According to r²SCAN+rVV10, amorphous Al39Si31Hf21Zr9 oxynitride with 50% N (remark: a learned potential made the glass) has an electronic dielectric constant of 4.24 and a static dielectric constant of 13.3.
At the r²SCAN+rVV10 level, a-(HfO2)0.765(La2O3)0.185(Ta2O5)0.049 (remark: a learned potential made the glass) shows an electronic dielectric constant of 4.26 and a static dielectric constant of 21.4.